Calculated properties

crystal  space group  method  remark  result
ZrTi3Nb2N6  P4/mmm, No. 123  r2SCAN meta-GGA  -  cell volume V 125.1 Å³; number of formula units Z 1; volume per atom 10.42 Å³
Ti3Mo13  Amm2, No. 38  r2SCAN meta-GGA  -  cell volume V (32 atoms) 499.5 Å³
Sr4Pt4Si  P42/n  r2SCAN meta-GGA  -  cell volume V (Z = 2) 468.0 Å³
Pd3FeAg2  P4/mmm  EAM (force field)  doubtful: it relaxed to a cell whose proportions differ from the given one's by over 8%  cell volume V 89.55 Å³; number of atoms in the cell 6
rock salt SnSe  Fm-3m, No. 225  GGA-PBEsol  -  cell volume V (8 atoms) 209.8 Å³
TlHfO(AsO4)  P41, No. 76  r2SCAN meta-GGA  -  cell volume V (Z = 4) 538.9 Å³; volume per atom 16.84 Å³
MoF3  R-3c, No. 167  r2SCAN meta-GGA  not the ground state  cell volume V (hexagonal axes, Z = 6) 332.2 Å³
In4Ga3Te6Se  P-1  GGA-PBEsol  -  cell volume V (Z = 1) 370.6 Å³
VCu  Pm-3m, No. 221  GGA-PBEsol  -  cell volume V (Z = 1) 24.90 Å³
Ba5Sn2O9  C2, No. 5  r2SCAN meta-GGA  -  cell volume V (96 atoms) 1643 Å³
PtPd2Au  P4/mmm, No. 123  HSE06 hybrid DFT  -  cell volume V (Z = 1) 62.30 Å³
Ni2GaSi  P4/mmm  PET-OMat-S (machine-learned potential)  -  cell volume V (Z = 1) 47.19 Å³
Mn2Fe2IrPtAl2  P-4m2, No. 115  r2SCAN meta-GGA  -  cell volume V 108.4 Å³; number of atoms in the cell 8
V2MoPd  P4/nmm, No. 129  r²SCAN+D3(BJ)  -  cell volume V 112.1 Å³; number of atoms in the cell 8
Cu2ThTi2O7  Cmcm, No. 63  HSE06 hybrid DFT  -  cell volume V (Z = 4) 584.6 Å³
SnPO4  C2/c, No. 15  HSE06 hybrid DFT  -  cell volume V (Z = 8) 692.2 Å³